When glassy (In$_{2}$O$_{3}$)$_{0.331}$(SnO$_{2}$)$_{0.621}$(Ga$_{2}$O$_{3}$)$_{0.048}$ is calculated with r2SCAN+rVV10 (remark: a learned potential made the glass; this method failed its lab check; its conductivities tend to be low), the diffuson thermal conductivity (Allen-Feldman) at room temperature is 0.803 W/m·K and the thermal diffusivity (300 K) is 0.325 mm²/s.
When amorphous Ti79Al21 oxide is calculated with r2SCAN+rVV10 (remark: a learned potential made the glass; this method failed its lab check; its conductivities tend to be low), the diffuson thermal conductivity (Allen-Feldman) at room temperature is 1.25 W/m·K and the thermal diffusivity (300 K) is 0.482 mm²/s.
When glassy (In$_{2}$O$_{3}$)$_{0.307}$(HfO$_{2}$)$_{0.353}$(SnO$_{2}$)$_{0.248}$(WO$_{3}$)$_{0.092}$ is calculated with r2SCAN+rVV10 (remark: a learned potential made the glass; this method failed its lab check; its conductivities tend to be low), the diffuson thermal conductivity (Allen-Feldman) at room temperature is 0.761 W/m·K and the thermal diffusivity (300 K) is 0.312 mm²/s.
When amorphous Al61Nb39 oxide is calculated with r2SCAN+rVV10 (remark: a learned potential made the glass; this method failed its lab check; its conductivities tend to be low), the diffuson thermal conductivity (Allen-Feldman) at room temperature is 1.04 W/m·K and the thermal diffusivity (300 K) is 0.446 mm²/s.
We ran r2SCAN+rVV10 on glassy Al$_{0.43}$Si$_{0.38}$Zr$_{0.1}$B$_{0.09}$O$_{1.353}$N$_{0.258}$ (remark: a learned potential made the glass; this method failed its lab check; its conductivities tend to be low) and found that its diffuson thermal conductivity (Allen-Feldman) at room temperature is 1.01 W/m·K and its thermal diffusivity (300 K) is 0.477 mm²/s.
We ran r2SCAN+rVV10 on glassy Si$_{57}$H$_{26}$N$_{17}$ (mass density 2.243 g cm⁻³) (remark: a learned potential made the glass; this method failed its lab check; its conductivities tend to be low) and found that its diffuson thermal conductivity (Allen-Feldman) at room temperature is 0.634 W/m·K and its thermal diffusivity (300 K) is 0.350 mm²/s.